First-principles data

C$_2$CaNi$_8$Y (P6/mmm, no. 191) by r2SCAN -> average atomic basin volume of calcium from Bader analysis 11.3 Å3, average atomic basin volume of yttrium from Bader analysis 14.8 Å3, average atomic basin volume of nickel from Bader analysis 12.5 Å3, average atomic basin volume of carbon from Bader analysis 8.4 Å3
Zn4Ga5Al2 (C2/m) by r2SCAN -> optical absorption per unit volume of a small spherical particle in water between 400 and 700 nm 4.4 μm²/μm³, optical absorption per unit volume of a small spherical particle in water between 700 and 1350 nm 1.5 μm²/μm³
AsCoPd (F$\bar{4}$3m, no. 216) by HSE06 (remark: doubtful: a missing or small moment may come from starting with too little spin, or none) -> lowest Γ-point phonon frequency excluding acoustic modes (imaginary reported as negative) 211.2 cm⁻¹
LaO$_6$PbSb (P312, no. 149), (11$\bar{2}$0)-plane biaxial strain: +2% by SCAN -> volume per atom 15 Å^3/atom
BPSe4 (P222) by HSE06 -> calculated minimum direct band gap 2.16 eV, calculated band gap in the presence of spin-orbit coupling 2.14 eV
CuMo$_3$ (Immm, no. 71) by PBEsol (remark: without LO-TO splitting) -> highest-frequency Γ mode without LO–TO splitting 255 cm⁻¹
I$_8$Sn$_3$Tl$_2$ (C2/m, no. 12) by r2SCAN+rVV10 -> ΔE$_f$ -0.6 eV atom⁻¹
CsB3O5 (P212121) by r2SCANh -> calculated minimum direct band gap 7.03 eV; vs observed: optical gap = 7.42 eV (absorption edge)